Computed values

Q: What does SG4 give for CsRbLi2S2 (space group P4mm)?
A: The lowest zone-center optical phonon frequency (negative if imaginary) is 66.07 cm-1, the mean electronic dielectric constant ε∞ is 4.117, the direction-averaged n(0) is 2.029 and the Δn (ne − no) is -0.051.

Q: What does GGA-PBEsol give for Cu2Ca2AsSb (space group P-6m2)?
A: The lowest zone-center optical phonon frequency (negative if imaginary) is 50.66 cm-1.